Simulation summary

When Nb5Te4 (space group I4/m, no. 87) is calculated with GGA-PBE, the magnetic moment is 0.00 μB per formula unit.

When ZrNb2C3 (space group Immm) is calculated with r²SCAN, the magnetic moment is 0.00 μB per formula unit.

When AuPd2SrZn2 (space group Imma, no. 74) is calculated with r²SCAN, the magnetic moment is 0.00 μB per formula unit.

When B21CdN21 (space group P-6, no. 174) is calculated with r2SCAN+D4, the magnetic moment is 0.00 μB per formula unit.

We ran HISS on CoFeIn (space group I4mm, no. 107) (remark: another spin order may be lower) and found that its magnetic moment is 4.82 μB per formula unit.

We ran GGA-PBE on BaO4Sc2 (space group Cmcm, no. 63) and found that its magnetic moment is 0.00 μB per formula unit.

When LiTi3C2O2 (space group R-3m) is calculated with r²SCAN, the magnetic moment is 0.00 μB per formula unit.

When Al3CoNi2 (space group P4/mmm, no. 123) is calculated with WC, the magnetic moment is 0.33 μB per formula unit.

We ran GGA-PBE on OsTh (space group Pm-3m, no. 221) and found that its magnetic moment is 0.00 μB per formula unit.

We ran rev-vdW-DF2 on Mo3N2 (space group C2/m, no. 12) and found that its magnetic moment is 0.00 μB per formula unit.

We ran r²SCAN on K2Pd3Pb4 (space group R-3m) and found that its magnetic moment is 0.00 μB per formula unit.

We ran r2SCAN+SOC on Al3MnNi2 (space group P4/mmm, no. 123) and found that its magnetic moment is 2.59 μB per formula unit.

When MnO8Sb2Sn (space group Cmmm, no. 65) is calculated with DFT-LDA (remark: not the ground state), the magnetic moment is 4.78 μB per formula unit.

When BiSi3Th4 (space group R-3m, no. 166) is calculated with r2SCAN+rVV10, the magnetic moment is 0.00 μB per formula unit.

We ran optB86b-vdW on AlSiY (space group Cmcm, no. 63) and found that its magnetic moment is 0.00 μB per formula unit.

When BK2N2Rb (space group I4/mmm, no. 139) is calculated with r²SCAN, the magnetic moment is 0.00 μB per formula unit.

We ran r²SCAN on Ba5Hg3 (space group P63/mcm, no. 193) and found that its magnetic moment is 0.7 μB per formula unit.

We ran rev-vdW-DF2 on nickel gallium sulfide (NiGa2S4) (space group P-3m1, no. 164) (remark: doubtful: the smearing may have much effect on the result; other calculations of this phase find no net moment) and found that its magnetic moment is 1.81 μB per formula unit.

When GeNiO6Y2 (space group R-3, no. 148) is calculated with GGA-PBEsol (remark: another spin order may be lower), the magnetic moment is 2.0 μB per formula unit.

We ran r2SCAN+U on IK2NiO6 (space group P1, no. 1) (remark: the magnetic order is undecided) and found that its magnetic moment is 1.0 μB per formula unit.

We ran r²SCAN on N4Ti4Zr (space group I4/m, no. 87) and found that its magnetic moment is 0.00 μB per formula unit.

We ran r2SCAN+rVV10 on Mn4ScTi (space group F-43m, no. 216) (remark: doubtful; another spin order may be lower) and found that its magnetic moment is 10.22 μB per formula unit.

We ran GGA-PBEsol on Al3Ga9Mn4 (space group P2/m, no. 10) (remark: another spin order may be lower) and found that its magnetic moment is 3.88 μB per formula unit.

When Sr2IrAl (space group P-6m2) is calculated with r²SCAN, the magnetic moment is 0.00 μB per formula unit.

We ran r2SCAN+rVV10 on BaBi2Ru8O24 (space group Cm) and found that its magnetic moment is 0.00 μB per formula unit.

We ran r2SCAN+rVV10 on Bi3BrSe4 (space group C2/m, no. 12) and found that its magnetic moment is 0.00 μB per formula unit.

We ran SCAN+rVV10 on Co2Mg (space group Fd-3m, no. 227) and found that its magnetic moment is 3.21 μB per formula unit.

When AlC2KO6 (space group P-3m1, no. 164) is calculated with r2SCAN+rVV10, the magnetic moment is 0.00 μB per formula unit.

When CuMnVS4 (space group P-42c) is calculated with r²SCAN, the magnetic moment is 0.00 μB per formula unit.

When CuN2S2Zr2 (space group R3m, no. 160) is calculated with r²SCAN, the magnetic moment is 0.00 μB per formula unit.

We ran TPSS on MnRh2O4 (space group Fd-3m) and found that its magnetic moment is 0.00 μB per formula unit.

We ran HSE on Mn2N (space group P-31m) (remark: other calculations of this phase find no net moment) and found that its magnetic moment is 9.01 μB per formula unit.